Calculations on orthorhombic PdSi with PBE yield a cell volume V of 120.4 Å³ and a number of formula units Z of 4.
Calculations on orthorhombic CsCuS [Cmcm, no. 63] with r²SCAN+rVV10 yield a cell volume V (Z = 4) of 391.4 Å³.
Calculations on delafossite CuRhO2 with PBE yield a cell volume V (hexagonal axes) of 145.2 Å³ and a number of atoms in the cell of 12.
Calculations on orthorhombic TaPt2Ni [Pmmn, no. 59] with PET-OMat-S (machine-learned potential) yield a cell volume V of 118.0 Å³ and a number of formula units Z of 2.
Calculations on HfTi2ZrN4 [P3m1] with mBEEF yield a cell volume V of 84.62 Å³ and a number of atoms in the cell of 8.
Calculations on alpha″-Cd3As2 with r²SCAN+rVV10 yield a cell volume V (40 atoms) of 1022 Å³.
Calculations on orthorhombic BaSrMg2Ag2 [Fmm2, no. 42] with PBEsol yield a cell volume V of 692.6 Å³, a number of formula units Z of 4 and a volume per atom of 28.86 Å³.
Calculations on alpha-Zr [P63/mmc, no. 194] with PBEsol yield a cell volume V of 44.93 Å³, a number of atoms in the cell of 2 and a volume per atom of 22.46 Å³.
Calculations on trigonal Hf2Ti3NbN6 [P-3m1, no. 164] with r²SCAN+rVV10 yield a cell volume V (12 atoms) of 124.5 Å³.
With PET-OMAD-S+D3(BJ) (machine-learned potential), we obtain for orthorhombic Bi2S2Se [Pnnm, no. 58] a cell volume V (Z = 2) of 275.6 Å³.
With PET-MAD-S 1.6 (machine-learned potential), we obtain for rock-salt InAs [Fm-3m] a cell volume V of 183.8 Å³ and a number of formula units Z of 4.
With r2SCAN, we obtain for InN a cell volume V (4 atoms) of 62.56 Å³.
With r2SCAN, we obtain for trigonal TlGaMo2O8 [P-3m1, no. 164] a cell volume V of 203.5 Å³, a number of atoms in the cell of 12 and a volume per atom of 16.96 Å³.
Calculations on orthorhombic Ga3PAs2 [Imm2, no. 44] with PET-MAD-S 1.6 (machine-learned potential) yield a cell volume V (Z = 2) of 263.1 Å³.
Calculations on cubic Ho3InN [Pm-3m, no. 221] with r²SCAN+rVV10 yield a cell volume V (Z = 1) of 107.0 Å³.
With PET-OMAD-S (machine-learned potential), we obtain for WMoSi4 [C2/m] a cell volume V of 159.9 Å³ and a number of atoms in the cell of 12.